CdI2-type nickel dioxide, electrons by HSE06+SOC -> (S²σ/τ)_max at room temperature 23 ×10¹⁰ W/(m K² s), (S²σ/τ)_max at T = 600 K 65 ×10¹⁰ W/(m K² s), (S²σ/τ)_max at T = 900 K 100 ×10¹⁰ W/(m K² s)
Hf2ZrPt4Sb4 (No. 121), holes by HSE06+SOC -> largest ratio of power factor to scattering time at room temperature with a thermopower of at least 100 μV/K in magnitude 11 ×10¹⁰ W/(m K² s)